Computed values

When Ba8SrAg2 (No. 12) is calculated with r2SCAN, the magnetic polarization J is 0.028 T and the Fermi-level spin polarization is 7 %.
We ran r2SCAN+U on Li2NpMo2O10 (No. 2) and found that its magnetic polarization J is 0.052 T.
When Fe4Ga (No. 87) is calculated with r2SCAN, the magnetic polarization J is 1.99 T and the Fermi-level spin polarization is -48 %.
We ran r2SCAN on Ni2RhCu (I4/mmm) and found that its magnetic polarization J is 0.57 T and its Fermi-level spin polarization is -57 %.
We ran r2SCAN+U on Ag2Ni2AsO6 (No. 12) and found that its magnetic polarization J is 0.26 T and its Fermi-level spin polarization is 100 %.
We ran r2SCAN on CeSi3N5 (No. 19) and found that its magnetic polarization J is 0.11 T.
We ran r2SCAN+U on Ni3(AsO4)2 (Cmce) and found that its magnetic polarization J is 0.17 T.
When Ca3LaAg2 (Pmc21) is calculated with r2SCAN, the magnetic polarization J is 0.012 T and the Fermi-level spin polarization is -4 %.